HfSn2O6 [P-31m] by MACE-MPA-0+D3(BJ) (machine-learned potential) → cell volume V 110.0 Å³, number of formula units Z 1, volume per atom 12.22 Å³